First-principles data

Within DFT (r2SCAN), the Mössbauer signal from 119Sn nuclei in SnIrCoZr (No. 216) is found to have an isomeric shift of Sn referred to CaSnO3 or SnO2 of 1.16 mm/s and a Mössbauer quadrupole splitting of tin of 0.00 mm/s.

Within DFT (r2SCAN), the Mössbauer signal from 119Sn nuclei in Sn2Al3AuSc3 (No. 189) is found to have an isomeric shift of Sn referred to CaSnO3 or SnO2 of 1.71 mm/s, a Mössbauer quadrupole splitting of tin of 0.92 mm/s, an electric field gradient Vzz at Sn of -11.1 ×10²¹ V/m² and an electric field gradient asymmetry η at the tin nucleus of 0.00.